Formula; System; Method; Remark; Formation energy of the 0 charge state [eV]
a-Ga2O3; K interstitial defect (K_i), site-averaged, E_F at the VBM, referenced to bcc K; r²SCAN; "the same calculation in HSE06 failed its lab check; a learned potential made the glass; only 1 of 6 sites gave a value"; 1.99